Simulation summary

1. rhombohedral Cs₂CoU₃O₁₂ (space group No. 166): r2SCAN+U m_e* 25.00 mₑ
2. monoclinic GaAl₅P₅As (space group No. 8): GFN1-xTB (tight binding) average volume per atom 22 Å^3/atom
3. YRh4Al8 (space group I4/mmm): r²SCAN optical reflectivity R at 450 nm 40 %, optical reflectivity R at 550 nm 52 %, optical reflectivity R at 633 nm 62 %, optical reflectivity R at 650 nm 63 %
4. monoclinic AgAlTiS₄ (space group No. 5): rSCAN m_e* 0.90 mₑ
5. tetragonal BaSrW₂O₈ (space group No. 119): r²SCAN band gap pressure coefficient -6.3 meV/GPa, theoretical band gap volume deformation potential 0.38 eV, theoretical logarithmic volume derivative of the minimum direct bandgap -0.25 eV, bulk modulus B 60.7 GPa
6. Ti2Ta2In (space group I4/mmm): PBEsol + SOC λ 0.51, relative contribution of the three lowest phonon branches to λ 33 %, superconducting T_c 1.2 K, superconducting critical temperature T_c (anisotropic calculation) 1.3 K, McMillan superconducting critical temperature 1.4 K, Tc (Allen-Dynes) 1.4 K
7. monoclinic Ca₂MnPaO₆ (space group No. 14): HSE maximum absolute site-projected moment within Mn spheres 3.33 μ_B
8. CeIr2Ge2 (space group P4/nmm): r²SCAN Ce spin moment magnitude (with SOC) 0.77 μ_B, total spin moment (SOC included) 0.83 μB per formula unit
9. hexagonal Sc₅Si₃ (space group No. 193), dilute solid solution of manganese: r²SCAN (remark: it replaces Si) solution enthalpy at the solid solubility limit 0.67 eV, volume change of the host lattice 4.1 Å³ per solute atom, μ_solute 3.5 μ_B
10. CdSe(0001̄) with a MoSi₂ overlayer: r2SCAN with HSE06 band edges (remark: this method failed a lab check: a barrier's change between two contacts on one III–V crystal; this method failed a lab check: a barrier's change between two nitrides or other such compounds on Si or Ge) E_c − E_F at the interface 0.173 eV, E_F − E_v at the interface 1.24 eV
11. orthorhombic Ba₂ZnAs₂ (space group No. 36): r2SCAN+rVV10 V_zz at the Zn nucleus 10.8 ×10²¹ V/m², zinc electric field gradient (EFG) asymmetry parameter 0.07, Zn quadrupolar coupling constant C_Q (absolute value) 31.9 MHz, highest pure quadrupole resonance frequency of zinc 9.55 MHz
12. orthorhombic CaLaAgSe₂S (space group No. 63): r2SCAN+rVV10 shifted to the HSE06 gap theoretical absorption edge offset above E_g 0.52 eV, direct-transition absorption onset at α = 10 × 10⁴ cm⁻¹ 3.24 eV, absorption coefficient at 589 nm from direct transitions 0.00 per μm, ideal solar cell efficiency η (thickness L = 0.5 μm, direct absorption) 7.8 %
13. Cs3Bi(PO4)2 (space group P-3m1): r²SCAN ΔH_f -2.3 eV per atom
14. Tl2BiTe3 (space group Immm), (103) surface: RPBE work function Φ 4.8 eV
15. triclinic C₁₀H₁₂FeN₆O₂PdS₄ (space group No. 2): r2SCAN+rVV10 elastic modulus c45 -3.6 GPa, elastic modulus c46 -3.1 GPa, elastic modulus c56 2.6 GPa
16. monolayer WS2 on Ir(100): r2SCAN+rVV10 unrelaxed work of separation W_sep 1.638 J/m2, equilibrium interlayer distance d_eq 2.259 Å, WF of the contact 5.758 eV, shift of the vacuum level caused by the 2D overlayer -1.049 eV